Compound	Space group	Method	Result
KMnRhCl6	No. 149	r2SCAN+U+rVV10 shifted to the HSE06 gap	refractive index at long wavelengths 1.85; electronic permittivity 3.41; refractive index at 589 nm 1.90; birefringence at long wavelengths 0.045; birefringence at 589 nm 0.059; Abbe number 19
La3BiO4Se3	Amm2	r2SCAN shifted to the HSE06 gap + SOC	refractive index at long wavelengths 2.74; electronic permittivity 7.52; refractive index at 589 nm 3.28; birefringence at long wavelengths 0.857; birefringence at 589 nm 1.752; onset of direct absorption at 1 per μm 2.27 eV
Fr2TlInCl6	Fm-3m	r2SCAN+rVV10 shifted to the HSE06 gap	refractive index at long wavelengths 1.83; electronic permittivity 3.37; refractive index at 589 nm 1.89; Abbe number 20; onset of direct absorption at 1 per μm 4.00 eV; calculated onset above band gap 0.72 eV
NaCuHfS3	No. 11	r2SCAN shifted to the HSE06 gap	refractive index at long wavelengths 2.54; electronic permittivity 6.45; refractive index at 589 nm 2.78; birefringence at long wavelengths 0.294; birefringence at 589 nm 0.425; onset of direct absorption at 1 per μm 2.25 eV
Ag3SbF12	No. 2	r2SCAN shifted to the HSE06 gap	refractive index at long wavelengths 2.26; electronic permittivity 5.09; refractive index at 589 nm 2.11; birefringence at long wavelengths 0.800; birefringence at 589 nm 0.761; onset of direct absorption at 1 per μm 1.80 eV
Rb2ThI5Cl	No. 107	r2SCAN+rVV10 shifted to the HSE06 gap	refractive index at long wavelengths 1.94; electronic permittivity 3.75; refractive index at 589 nm 2.01; birefringence at long wavelengths 0.031; birefringence at 589 nm 0.037; Abbe number 17
Ag3MoO3F3	No. 146	r2SCAN shifted to the HSE06 gap	refractive index at long wavelengths 2.07; electronic permittivity 4.30; refractive index at 589 nm 2.16; birefringence at long wavelengths 0.240; birefringence at 589 nm 0.290; Abbe number 16
C6H18I6N2Pb	No. 14	r2SCAN+rVV10 shifted to the HSE06 gap	refractive index at long wavelengths 2.00; electronic permittivity 4.00; refractive index at 589 nm 2.12; birefringence at long wavelengths 0.127; birefringence at 589 nm 0.135; Abbe number 9.8
MgSc2O4	No. 227	r2SCAN shifted to the HSE06 gap	refractive index at long wavelengths 1.87; electronic permittivity 3.50; refractive index at 589 nm 1.90; Abbe number 43; onset of direct absorption at 1 per μm 5.97 eV; calculated onset above band gap 0.24 eV
C20H24N2O6	P-1	r2SCAN+rVV10 shifted to the HSE06 gap	refractive index at long wavelengths 1.87; electronic permittivity 3.50; refractive index at 589 nm 2.05; birefringence at long wavelengths 0.728; birefringence at 589 nm 1.098; onset of direct absorption at 1 per μm 2.95 eV
BaMoF5	No. 15	r2SCAN+U shifted to the HSE06 gap	refractive index at long wavelengths 1.51; electronic permittivity 2.28; refractive index at 589 nm 1.52; birefringence at long wavelengths 0.026; birefringence at 589 nm 0.027; Abbe number 55
Ag2PbSiF8	P2/m	r2SCAN shifted to the HSE06 gap	refractive index at long wavelengths 1.62; electronic permittivity 2.63; refractive index at 589 nm 1.64; birefringence at long wavelengths 0.038; birefringence at 589 nm 0.040; Abbe number 46